With r2SCAN+rVV10, we obtain for ML PtTe2 in contact with VSe2 a Wad (unrelaxed) of 0.317 J m-2, a height of the monolayer above the substrate surface of 3.35 Å, a contact work function of 5.22 eV and a vacuum level shift on adding the 2D layer of -0.503 eV.

Calculations on ML TiS3 in contact with Au(100) with r2SCAN+rVV10 yield a Wad (unrelaxed) of 0.699 J m-2, a height of the monolayer above the substrate surface of 2.71 Å, a contact work function of 5.15 eV and a vacuum level shift on adding the 2D layer of -0.166 eV.

With r2SCAN+rVV10, we obtain for ML GaTe in contact with 1T-TaSe2 a Wad (unrelaxed) of 0.248 J m-2, a height of the monolayer above the substrate surface of 3.58 Å, a contact work function of 4.83 eV and a vacuum level shift on adding the 2D layer of -0.138 eV.

Calculations on monolayer WSe2 on V(110) with r2SCAN+rVV10 yield a Wad (unrelaxed) of 1.51 J m-2, a height of the monolayer above the substrate surface of 2.32 Å, a contact work function of 4.94 eV and a vacuum level shift on adding the 2D layer of -0.680 eV.

With r2SCAN+rVV10, we obtain for ML WS2 in contact with Ru(10-11) a Wad (unrelaxed) of 1.52 J m-2, a height of the monolayer above the substrate surface of 2.13 Å, a contact work function of 5.06 eV and a vacuum level shift on adding the 2D layer of -0.424 eV.

With r2SCAN+rVV10, we obtain for ML PbI2 in contact with Mo(111) a Wad (unrelaxed) of 0.755 J m-2, a height of the monolayer above the substrate surface of 2.008 Å, a contact work function of 4.140 eV and a vacuum level shift on adding the 2D layer of -0.438 eV.

With r2SCAN+rVV10, we obtain for ML MoSi2N4 in contact with Y(10-10) a Wad (unrelaxed) of 0.543 J m-2, a height of the monolayer above the substrate surface of 2.56 Å, a contact work function of 3.436 eV and a vacuum level shift on adding the 2D layer of -0.111 eV.

Calculations on ML phosphorene in contact with HfN(100) with r2SCAN+rVV10 yield a Wad (unrelaxed) of 1.75 J m-2, a height of the monolayer above the substrate surface of 2.84 Å, a contact work function of 2.28 eV and a vacuum level shift on adding the 2D layer of 1.99 eV.

Calculations on ML α-In2Se3 (octahedral In down) in contact with Tl(0001) with r2SCAN+rVV10 yield a Wad (unrelaxed) of 0.624 J m-2, a height of the monolayer above the substrate surface of 2.892 Å and a contact work function of 3.632 eV.

Calculations on ML SnS2 in contact with VS2 with r2SCAN+rVV10 yield a Wad (unrelaxed) of 0.247 J m-2, a height of the monolayer above the substrate surface of 3.33 Å, a contact work function of 5.68 eV and a vacuum level shift on adding the 2D layer of -0.120 eV.

With r2SCAN+rVV10, we obtain for ML MoSe2 in contact with Mo(110) a Wad (unrelaxed) of 1.526 J m-2, a height of the monolayer above the substrate surface of 2.47 Å, a contact work function of 4.766 eV and a vacuum level shift on adding the 2D layer of -0.252 eV.

With r2SCAN+rVV10, we obtain for monolayer MoSSe (S side down) on TaC(100) a Wad (unrelaxed) of 0.731 J m-2, a height of the monolayer above the substrate surface of 2.941 Å, a contact work function of 3.639 eV and a vacuum level shift on adding the 2D layer of 0.237 eV.

With r2SCAN+rVV10, we obtain for monolayer WS2 on NbN(100) a Wad (unrelaxed) of 1.01 J m-2, a height of the monolayer above the substrate surface of 2.82 Å, a contact work function of 3.21 eV and a vacuum level shift on adding the 2D layer of 0.902 eV.

Calculations on ML ZrSe3 in contact with Ca2N with r2SCAN+rVV10 (remark: the sheet didn't stay whole) yield a Wad (unrelaxed) of 2.61 J m-2, a height of the monolayer above the substrate surface of 2.53 Å, a contact work function of 3.57 eV and a vacuum level shift on adding the 2D layer of 1.63 eV.

With r2SCAN+rVV10, we obtain for ML HfS2 in contact with Ru(0001) a Wad (unrelaxed) of 1.636 J m-2, a height of the monolayer above the substrate surface of 2.112 Å, a contact work function of 5.073 eV and a vacuum level shift on adding the 2D layer of 0.019 eV.

With r2SCAN+rVV10, we obtain for ML PtTe2 in contact with Cu(111) a Wad (unrelaxed) of 1.322 J m-2, a height of the monolayer above the substrate surface of 2.377 Å, a contact work function of 4.761 eV and a vacuum level shift on adding the 2D layer of -0.181 eV.

Calculations on ML WSSe (Se side down) in contact with TiC(100) with r2SCAN+rVV10 yield a Wad (unrelaxed) of 0.424 J m-2, a height of the monolayer above the substrate surface of 3.276 Å, a contact work function of 4.682 eV and a vacuum level shift on adding the 2D layer of 0.527 eV.

Calculations on ML MoSSe (Se side down) in contact with WSi2(110) with r2SCAN+rVV10 yield a Wad (unrelaxed) of 0.761 J m-2, a height of the monolayer above the substrate surface of 2.857 Å, a contact work function of 4.329 eV and a vacuum level shift on adding the 2D layer of 0.723 eV.

Calculations on ML HfS2 in contact with NiTe2 with r2SCAN+rVV10 yield a Wad (unrelaxed) of 0.277 J m-2, a height of the monolayer above the substrate surface of 3.377 Å, a contact work function of 4.646 eV and a vacuum level shift on adding the 2D layer of 0.515 eV.

Calculations on monolayer PtS2 on Rh(111) with r2SCAN+rVV10 (remark: the sheet didn't stay whole) yield a Wad (unrelaxed) of 2.02 J m-2, a height of the monolayer above the substrate surface of 2.04 Å, a contact work function of 5.23 eV and a vacuum level shift on adding the 2D layer of 0.190 eV.

Calculations on monolayer MoS2 on NbS2 with r2SCAN+rVV10 yield a Wad (unrelaxed) of 0.309 J m-2, a height of the monolayer above the substrate surface of 3.266 Å, a contact work function of 6.298 eV and a vacuum level shift on adding the 2D layer of -0.347 eV.

With r2SCAN+rVV10, we obtain for ML SnO in contact with Co(0001) a Wad (unrelaxed) of 1.551 J m-2, a height of the monolayer above the substrate surface of 2.326 Å, a contact work function of 5.008 eV and a vacuum level shift on adding the 2D layer of -1.235 eV.

Calculations on ML h-BN in contact with Ag(100) with r2SCAN+rVV10 yield a Wad (unrelaxed) of 0.399 J m-2, a height of the monolayer above the substrate surface of 3.243 Å, a contact work function of 4.286 eV and a vacuum level shift on adding the 2D layer of -0.785 eV.

Calculations on monolayer antimonene on VN(100) with r2SCAN+rVV10 yield a Wad (unrelaxed) of 0.551 J m-2, a height of the monolayer above the substrate surface of 3.011 Å, a contact work function of 3.783 eV and a vacuum level shift on adding the 2D layer of 0.116 eV.

Calculations on monolayer MoSSe (S side down) on RuAl(110) with r2SCAN+rVV10 yield a Wad (unrelaxed) of 1.65 J m-2, a height of the monolayer above the substrate surface of 2.25 Å, a contact work function of 4.83 eV and a vacuum level shift on adding the 2D layer of -0.562 eV.

Calculations on ML InSe in contact with VTe2 with r2SCAN+rVV10 yield a Wad (unrelaxed) of 0.235 J m-2, a height of the monolayer above the substrate surface of 3.63 Å, a contact work function of 4.83 eV and a vacuum level shift on adding the 2D layer of 0.0286 eV.

Calculations on ML MoSSe (S side down) in contact with Ta2Se with r2SCAN+rVV10 yield a Wad (unrelaxed) of 0.370 J m-2, a height of the monolayer above the substrate surface of 3.25 Å, a contact work function of 3.76 eV and a vacuum level shift on adding the 2D layer of 0.0680 eV.

Calculations on ML SnSe in contact with Pt(110) with r2SCAN+rVV10 (remark: the sheet didn't stay whole) yield a Wad (unrelaxed) of 3.265 J m-2, a height of the monolayer above the substrate surface of 1.648 Å, a contact work function of 5.396 eV and a vacuum level shift on adding the 2D layer of -1.259 eV.

Calculations on ML GeS in contact with Td-MoTe2 with r2SCAN+rVV10 yield a Wad (unrelaxed) of 0.311 J m-2, a height of the monolayer above the substrate surface of 3.18 Å, a contact work function of 4.79 eV and a vacuum level shift on adding the 2D layer of 0.0494 eV.

With r2SCAN+rVV10, we obtain for monolayer MoS2 on ZrSiSe a Wad (unrelaxed) of 0.295 J m-2, a height of the monolayer above the substrate surface of 3.375 Å, a contact work function of 4.911 eV and a vacuum level shift on adding the 2D layer of 0.126 eV.

With r2SCAN+rVV10, we obtain for monolayer h-BN on VS2 a Wad (unrelaxed) of 0.294 J m-2, a height of the monolayer above the substrate surface of 3.356 Å, a contact work function of 5.671 eV and a vacuum level shift on adding the 2D layer of -0.220 eV.

Calculations on ML WSi2N4 in contact with Nb2CS2 with r2SCAN+rVV10 yield a Wad (unrelaxed) of 0.335 J m-2, a height of the monolayer above the substrate surface of 3.26 Å, a contact work function of 5.78 eV and a vacuum level shift on adding the 2D layer of -0.589 eV.